Simulation summary

Fe$_{68}$Al$_{5}$B$_{27}$ metallic glass (at.%) by r²SCAN (remark: a learned potential made the glass) → vibrational entropy at 300 K 2.77 k_B per atom, zero-point vibrational energy 54.4 meV atom⁻¹
Ta$_{71}$Ni$_{18}$Ti$_{11}$ metallic glass (at.%) by r²SCAN (remark: a learned potential made the glass) → vibrational entropy at 300 K 4.57 k_B per atom, zero-point vibrational energy 26.3 meV atom⁻¹
a-Ge$_{14}$Sb$_{33}$Te$_{53}$ (at.%) by r2SCAN+rVV10 (remark: a learned potential made the glass) → vibrational entropy at 300 K 5.91 k_B per atom, zero-point vibrational energy 18.0 meV atom⁻¹
a-(Ga$_{2}$O$_{3}$)$_{0.333}$(SnO$_{2}$)$_{0.307}$(ZnO)$_{0.24}$(ZrO$_{2}$)$_{0.12}$ by r2SCAN+rVV10 (remark: a learned potential made the glass) → vibrational entropy at 300 K 2.39 k_B per atom, zero-point vibrational energy 68.2 meV atom⁻¹
a-Ge$_{22}$Te$_{46}$Se$_{32}$ (at.%) by r2SCAN+rVV10 (remark: a learned potential made the glass) → vibrational entropy at 300 K 5.44 k_B per atom, zero-point vibrational energy 22.9 meV atom⁻¹
amorphous Sb34Ge12Se54 by r2SCAN+rVV10 (remark: a learned potential made the glass) → vibrational entropy at 300 K 5.28 k_B per atom, zero-point vibrational energy 23.1 meV atom⁻¹
a-Ge$_{20}$Sb$_{29}$Te$_{44}$Se$_{7}$ (at.%) by r2SCAN+rVV10 (remark: a learned potential made the glass) → vibrational entropy at 300 K 5.75 k_B per atom, zero-point vibrational energy 19.1 meV atom⁻¹
Fe$_{54}$Co$_{24}$B$_{22}$ metallic glass (at.%) by r²SCAN (remark: a learned potential made the glass) → vibrational entropy at 300 K 2.96 k_B per atom, zero-point vibrational energy 50.3 meV atom⁻¹
a-As$_{27}$Te$_{73}$ (at.%) by r2SCAN+rVV10 (remark: a learned potential made the glass) → vibrational entropy at 300 K 5.89 k_B per atom, zero-point vibrational energy 18.9 meV atom⁻¹
amorphous Si90B10 oxynitride with 68% N by r2SCAN+rVV10 (remark: a learned potential made the glass) → vibrational entropy at 300 K 1.27 k_B per atom, zero-point vibrational energy 112 meV atom⁻¹
a-As$_{20}$Sb$_{11}$Te$_{69}$ (at.%) by r2SCAN+rVV10 (remark: a learned potential made the glass) → vibrational entropy at 300 K 5.93 k_B per atom, zero-point vibrational energy 18.3 meV atom⁻¹
amorphous Ge38As7Se55 by r2SCAN+rVV10 (remark: a learned potential made the glass) → vibrational entropy at 300 K 4.75 k_B per atom, zero-point vibrational energy 27.7 meV atom⁻¹
amorphous Ge31S50Se19 by r2SCAN+rVV10 (remark: a learned potential made the glass) → vibrational entropy at 300 K 3.94 k_B per atom, zero-point vibrational energy 39.5 meV atom⁻¹
amorphous Si94Y6 oxynitride with 48% N by r2SCAN+rVV10 (remark: a learned potential made the glass) → vibrational entropy at 300 K 1.44 k_B per atom, zero-point vibrational energy 106 meV atom⁻¹
a-(Al$_{2}$O$_{3}$)$_{0.95}$(La$_{2}$O$_{3}$)$_{0.05}$ by r2SCAN+rVV10 (remark: a learned potential made the glass) → vibrational entropy at 300 K 1.62 k_B per atom, zero-point vibrational energy 89.4 meV atom⁻¹
a-Ge$_{35}$Te$_{30}$S$_{35}$ (at.%) by r2SCAN+rVV10 (remark: a learned potential made the glass) → vibrational entropy at 300 K 4.58 k_B per atom, zero-point vibrational energy 31.7 meV atom⁻¹